{"compound": "Y6BiSb2Se3", "space_group": "C2/m", "method": "r2SCAN+rVV10", "volume of the conventional unit cell [Å³]": 643.0, "number of formula units Z": 2}
{"compound": "YK3F6", "space_group": "P2_1/c", "method": "r2SCANh", "cell volume [Å³]": 368.6, "number of atoms in the cell": 20}
{"compound": "PtNi", "space_group": "Pmma", "method": "r²SCAN", "cell volume (4 atoms) [Å³]": 52.68}
{"compound": "In2NiIr2Ti3Si", "space_group": "Amm2", "method": "PBEsol", "cell volume V (18 atoms) [Å³]": 276.0, "volume per atom [Å³]": 15.33}
{"compound": "Hf3Zr", "space_group": "P63/mmc", "method": "r²SCAN", "volume of the unit cell [Å³]": 181.1, "number of formula units Z": 2}
{"compound": "Sb6Se4S2Te3", "space_group": "P-1", "method": "r2SCAN+D3(BJ)", "cell volume [Å³]": 425.1, "number of atoms in the cell": 15}
{"compound": "B1 LaAs", "method": "r²SCAN", "unit cell volume (Z = 4) [Å³]": 238.5}
{"compound": "Lu4B3C4", "space_group": "C2/m", "method": "r²SCAN", "volume of the conventional unit cell [Å³]": 275.7, "number of atoms in the cell": 22}
{"compound": "AlY4Se3", "space_group": "Pm-3m", "method": "r²SCAN", "conventional cell volume [Å³]": 198.3, "number of formula units Z": 1}
{"compound": "Ga4PdMn", "space_group": "F222", "method": "r²SCAN", "conventional cell volume [Å³]": 362.9, "number of atoms in the cell": 24, "volume per atom [Å³]": 15.12}
{"compound": "Lu3Al7", "space_group": "Cmmm", "method": "r2SCAN+SOC", "cell volume [Å³]": 385.4, "number of formula units Z": 2}
{"compound": "EuBa8B6N12", "space_group": "Pm-3m", "method": "r²SCAN", "unit cell volume (Z = 1) [Å³]": 503.5}
{"compound": "LiNa5O6", "space_group": "R32", "method": "optB88-vdW", "unit cell volume (hexagonal axes, 36 atoms) [Å³]": 437.7, "volume per atom [Å³]": 12.16}
{"compound": "Cs2SiF6", "space_group": "Fm-3m", "method": "PBEsol", "volume of the unit cell (36 atoms) [Å³]": 689.8}
{"compound": "Ir2ScGdH4", "space_group": "Amm2", "method": "r²SCAN", "volume of the conventional unit cell [Å³]": 184.3, "number of atoms in the cell": 16, "volume per atom [Å³]": 11.52}
{"compound": "PoOS", "space_group": "P4/nmm", "method": "r²SCAN", "unit cell volume [Å³]": 100.1, "number of atoms in the cell": 6}
{"compound": "ZnAl2SnN4", "space_group": "I-4", "method": "AM05", "conventional cell volume (16 atoms) [Å³]": 189.5}
{"compound": "AlCsSeTe", "space_group": "Fmmm", "method": "PET-OMAD-S (machine-learned potential)", "unit cell volume [Å³]": 1048, "number of formula units Z": 8}
{"compound": "Pb2SnSr", "space_group": "P4/mmm", "method": "MACE-MPA-0 (machine-learned potential)", "unit-cell volume (4 atoms) [Å³]": 124.3, "volume per atom [Å³]": 31.09}
{"compound": "Cu7Au2", "space_group": "P-31m", "method": "PBEsol", "unit cell volume (9 atoms) [Å³]": 115.7, "volume per atom [Å³]": 12.85}
{"compound": "NiSe2", "space_group": "R-3m", "method": "r2SCAN+rVV10", "unit-cell volume (hexagonal axes, 9 atoms) [Å³]": 180.0, "volume per atom [Å³]": 20.00}
{"compound": "LaCuO3", "space_group": "Pm-3m", "method": "PBEsol", "unit cell volume [Å³]": 55.68, "number of formula units Z": 1}
{"compound": "rhombohedral GeSe", "space_group": "R3m", "method": "r²SCAN", "unit-cell volume (hexagonal axes) [Å³]": 140.6, "number of atoms in the cell": 6}
{"compound": "Ca3SbO", "space_group": "Pm-3m", "method": "r²SCAN", "cell volume V [Å³]": 109.4, "number of atoms in the cell": 5}
{"compound": "tetragonal YOCl", "space_group": "P4/nmm", "method": "r²SCAN", "volume of the conventional unit cell [Å³]": 101.6, "number of atoms in the cell": 6}
{"compound": "BiRbF4", "space_group": "I4_1/amd", "method": "r²SCAN", "unit cell volume [Å³]": 417.1, "number of formula units Z": 4}
{"compound": "Sr2Sn3Ge", "space_group": "Pmm2", "method": "r²SCAN", "unit-cell volume (6 atoms) [Å³]": 189.2}
{"compound": "IrO2", "space_group": "P4_2/mnm", "method": "PBEsol", "cell volume [Å³]": 63.65, "number of atoms in the cell": 6}
{"compound": "LiZrPtIn", "space_group": "P4/nmm", "method": "r²SCAN", "unit cell volume [Å³]": 147.7, "number of atoms in the cell": 8}
{"compound": "Nb2PbF11", "space_group": "Ibam", "method": "r²SCAN", "unit cell volume [Å³]": 879.8, "number of atoms in the cell": 56}
{"compound": "SnZr6Si2", "space_group": "P4/mbm", "method": "r²SCAN", "volume of the conventional unit cell (72 atoms) [Å³]": 1478, "volume per atom [Å³]": 20.53}
{"compound": "Sn4CdZnSr4O2S12", "space_group": "P-4", "method": "MACE-MPA-0 (machine-learned potential)", "unit cell volume [Å³]": 623.2, "number of formula units Z": 1}